Computed values

Compound  Space group  Theory  Change of the mean refractive index with pressure [10⁻³ per GPa]  Largest stress-optic coefficient [per TPa]  Largest acousto-optic figure of merit for longitudinal sound [10⁻¹⁵ s³/kg]  Largest Brillouin figure n⁷p²/ρv [10⁻⁹ m² s/kg]
tetragonal K2MgH4  I4/mmm, no. 139  r2SCAN  7.05  9.04  1.43  76.8